Computed values

monoclinic cesium lanthanum cerium sulfide (Cs2La2CeS6) in C2/m, calculated at 600 K | r2SCAN+rVV10 | frequency ω at which the normalized cumulative κL of 100 nm grains reaches 50%: 63 1/cm | frequency ω at which the normalized cumulative κL of 100 nm grains reaches 90%: 117 1/cm
CdCl2-type CoCl2, calculated at 300 K | r2SCAN+U+rVV10 | frequency ω at which the normalized cumulative κL of 100 nm grains reaches 50%: 75 1/cm | frequency ω at which the normalized cumulative κL of 100 nm grains reaches 90%: 150 1/cm
antiperovskite Mg3SbN, calculated at 600 K | DFT-r2SCAN | frequency ω at which the normalized cumulative κL of 100 nm grains reaches 50%: 108 1/cm | frequency ω at which the normalized cumulative κL of 100 nm grains reaches 90%: 301 1/cm
monoclinic Y4GeTe4 in C2/m, calculated at 300 K | r2SCAN+rVV10 | frequency ω at which the normalized cumulative κL of 100 nm grains reaches 50%: 57 1/cm | frequency ω at which the normalized cumulative κL of 100 nm grains reaches 90%: 130 1/cm
trigonal AgAsTeO6 in P-31c, calculated at 300 K | DFT-r2SCAN | frequency ω at which the normalized cumulative κL of 100 nm grains reaches 50%: 141 1/cm | frequency ω at which the normalized cumulative κL of 100 nm grains reaches 90%: 334 1/cm
rhombohedral tin sulfide (SnS2) in R-3m, calculated at 600 K | r2SCAN+rVV10 | frequency ω at which the normalized cumulative κL of 100 nm grains reaches 50%: 76 1/cm | frequency ω at which the normalized cumulative κL of 100 nm grains reaches 90%: 157 1/cm
Cu2Mn3O8 in C2/m, at 600 K | r2SCAN+U | frequency ω at which the normalized cumulative κL of 100 nm grains reaches 50%: 96 1/cm | frequency ω at which the normalized cumulative κL of 100 nm grains reaches 90%: 311 1/cm
orthorhombic rubidium manganese telluride (Rb2MnTe2) in Ibam, calculated at 300 K | r2SCAN+rVV10 | frequency ω at which the normalized cumulative κL of 100 nm grains reaches 50%: 29 1/cm | frequency ω at which the normalized cumulative κL of 100 nm grains reaches 90%: 74 1/cm
trigonal BaV2SiO8 in P-3, calculated at 600 K | DFT-r2SCAN | frequency ω at which the normalized cumulative κL of 100 nm grains reaches 50%: 155 1/cm | frequency ω at which the normalized cumulative κL of 100 nm grains reaches 90%: 491 1/cm
trigonal barium cobalt vanadium oxide (BaCoV2O8) in P-3, calculated at 300 K | r2SCAN+U | frequency ω at which the normalized cumulative κL of 100 nm grains reaches 50%: 86 1/cm | frequency ω at which the normalized cumulative κL of 100 nm grains reaches 90%: 391 1/cm
monoclinic LaCrSbO6 in Cc, calculated at 600 K | r2SCAN+U | frequency ω at which the normalized cumulative κL of 100 nm grains reaches 50%: 68 1/cm | frequency ω at which the normalized cumulative κL of 100 nm grains reaches 90%: 282 1/cm
monoclinic lithium silver iridium oxide (LiAg3Ir2O6) in C2/m, calculated at 300 K | DFT-r2SCAN | frequency ω at which the normalized cumulative κL of 100 nm grains reaches 50%: 63 1/cm | frequency ω at which the normalized cumulative κL of 100 nm grains reaches 90%: 175 1/cm
monoclinic VOF in P2_1, calculated at 300 K | r2SCAN+U | frequency ω at which the normalized cumulative κL of 100 nm grains reaches 50%: 121 1/cm | frequency ω at which the normalized cumulative κL of 100 nm grains reaches 90%: 241 1/cm
monoclinic YMnTeO6 in C2/c, calculated at 600 K | r2SCAN+U | frequency ω at which the normalized cumulative κL of 100 nm grains reaches 50%: 85 1/cm | frequency ω at which the normalized cumulative κL of 100 nm grains reaches 90%: 248 1/cm
tetragonal magnesium copper arsenide (MgCuAs) in P4/nmm, calculated at 300 K | DFT-r2SCAN | frequency ω at which the normalized cumulative κL of 100 nm grains reaches 50%: 58 1/cm | frequency ω at which the normalized cumulative κL of 100 nm grains reaches 90%: 206 1/cm
xenotime YPO4 in I4_1/amd, calculated at 600 K | DFT-r2SCAN | frequency ω at which the normalized cumulative κL of 100 nm grains reaches 50%: 108 1/cm | frequency ω at which the normalized cumulative κL of 100 nm grains reaches 90%: 286 1/cm